Simulation summary

## Be$_2$PN$_3$ (Cmc2$_1$, #36)
the RPA on formation and cohesion (on r²SCAN's orbitals) results
cohesive energy by the RPA: 5.12 eV per atom
formation energy by the RPA: -1.11 eV per atom

## Sr$_4$CaCl$_{10}$ (Immm, #71)
the RPA on formation and cohesion (on r²SCAN's orbitals) results
cohesive energy by the RPA: 4.11 eV per atom
formation energy by the RPA: -2.82 eV per atom

## HfAl$_2$ (I4$_1$/amd, #141)
the RPA on formation and cohesion (on r²SCAN's orbitals) results
cohesive energy by the RPA: 4.70 eV per atom
formation energy by the RPA: -0.44 eV per atom

## SrCaAl$_2$Si$_2$N$_6$ (P1, #1)
the RPA on formation and cohesion (on r²SCAN's orbitals) results
cohesive energy by the RPA: 5.35 eV per atom
formation energy by the RPA: -1.42 eV per atom

## Ta$_2$MnCo$_3$ (R$\bar{3}$m, #166)
the RPA on formation and cohesion (on r²SCAN's orbitals) results
cohesive energy by the RPA: 5.38 eV per atom

## Sn$_3$Se$_4$ (Pbam, #55)
the RPA on formation and cohesion (on r²SCAN's orbitals) results
cohesive energy by the RPA: 3.20 eV per atom